When ReNbO6 in P4, no. 75 is calculated with r²SCAN+rVV10, the volume of the conventional unit cell is 109.2 Å³ and the number of formula units Z is 1.

We ran r²SCAN on CaLiGe in Pnma, no. 62 and found that its volume of the conventional unit cell (Z = 4) is 257.8 Å³ and its volume per atom is 21.48 Å³.

When Mg2TiZn6 in P6/mmm is calculated with vdW-DF, the volume of the conventional unit cell is 148.1 Å³ and the number of atoms in the cell is 9.

We ran r²SCAN+rVV10 on Cd(NO3)Br in Pc and found that its volume of the conventional unit cell is 200.3 Å³ and its number of atoms in the cell is 12.

When ordered AlP0.25As0.75 in Amm2, no. 38 is calculated with PBEsol, the volume of the conventional unit cell is 356.5 Å³ and the number of atoms in the cell is 16.

We ran PBEsol on GaRhVTi in F-43m, no. 216 and found that its volume of the conventional unit cell (16 atoms) is 225.5 Å³.

When ScLi2NaBr6 in C2, no. 5 is calculated with r²SCAN+rVV10, the volume of the conventional unit cell (20 atoms) is 523.0 Å³.

When BiTlO2 in P4mm, no. 99 is calculated with rev-vdW-DF2, the volume of the conventional unit cell (Z = 1) is 80.56 Å³.

When ordered WS1.25Se0.75 in P1, no. 1 is calculated with PET-OMat-S+D3(BJ) (machine-learned potential), the volume of the conventional unit cell is 222.2 Å³ and the number of atoms in the cell is 12.

When ordered CdS0.25Se0.25Te0.5 in Cm, no. 8 is calculated with MACE-MPA-0+D3(BJ) (machine-learned potential), the volume of the conventional unit cell (16 atoms) is 494.2 Å³.

We ran r²SCAN+U on VRbFr2F6 in R-3m, no. 166 and found that its volume of the conventional unit cell (hexagonal axes, 30 atoms) is 605.4 Å³.

We ran r²SCAN on TlGa2Cl7 in C2 and found that its volume of the conventional unit cell (20 atoms) is 616.2 Å³.

When BeNi2Si2P in R3m, no. 160 is calculated with r²SCAN, the volume of the conventional unit cell (hexagonal axes, Z = 3) is 219.2 Å³ and the volume per atom is 12.18 Å³.

We ran PBEsol on Ni6PtFe5 in Immm, no. 71 and found that its volume of the conventional unit cell (Z = 2) is 268.4 Å³.

When ZnLi3Ru2Zr6 in I4mm, no. 107 is calculated with PET-OMAD-S (machine-learned potential), the volume of the conventional unit cell is 422.8 Å³ and the number of formula units Z is 2.

We ran r²SCAN on CaN2H4 in P21/c, no. 14 and found that its volume of the conventional unit cell is 268.5 Å³ and its number of atoms in the cell is 28.

When AlPdMg2 in P63/mmc, no. 194 is calculated with r²SCAN, the volume of the conventional unit cell is 144.1 Å³ and the number of atoms in the cell is 8.

We ran PBEsol on Pd3Sr2O5 in Cmmm, no. 65 and found that its volume of the conventional unit cell is 279.6 Å³ and its number of formula units Z is 2.

When Y2Fe2CSn2 in C2/m, no. 12 is calculated with PBEsol, the volume of the conventional unit cell (14 atoms) is 252.6 Å³.

We ran PET-OMAD-S (machine-learned potential) on PbSnCdBeAs4 in C2, no. 5 and found that its volume of the conventional unit cell is 406.0 Å³ and its number of formula units Z is 2.

We ran r²SCAN on Sr2ScOsO6 in Fm-3m and found that its volume of the conventional unit cell (40 atoms) is 513.6 Å³ and its volume per atom is 12.84 Å³.

We ran r²SCAN+D4 on Y4O5Cl2 in R-3m, no. 166 and found that its volume of the conventional unit cell (hexagonal axes, 33 atoms) is 546.1 Å³.

When ScHf3P2 in P-4m2, no. 115 is calculated with r²SCAN, the volume of the conventional unit cell is 105.3 Å³ and the number of formula units Z is 1.

When NaSn3Se4 in I4/mmm is calculated with r²SCAN+rVV10, the volume of the conventional unit cell is 405.0 Å³ and the number of atoms in the cell is 16.